{"compound": "Zn3MgHg2S6", "space_group": "Cm", "system": "shear strain of +6.75% between the [001] and [010] directions", "method": "PET-OMat-S (machine-learned potential)", "remark": "without LO-TO splitting", "highest optical phonon frequency at Γ [cm⁻¹]": 343}
{"compound": "C16H12Cl2N4Zn", "space_group": "P-1", "method": "r2SCAN+rVV10", "hull distance [meV per atom]": 232, "E_coh per atom [eV atom⁻¹]": 5.09, "theoretical density [g/cm^3]": 1.73}
{"compound": "CaAs2O6", "space_group": "P-31m", "method": "r2SCAN+rVV10", "magnetic moment per atom [μB/atom]": 0.00}
{"compound": "PdNiTe2", "space_group": "P-1", "method": "r2SCAN", "electron occupation of the 3d subshell per nickel atom": 8.9, "centroid of the occupied Ni 3d PDOS (EF = 0) [eV]": -1.98, "electron occupation of the 4d subshell per palladium atom": 9.3, "centroid of the occupied Pd 4d PDOS (EF = 0) [eV]": -3.14, "electron occupation of the 5s subshell per tellurium atom": 1.8, "centroid of the occupied Te 5s PDOS (EF = 0) [eV]": -11.97}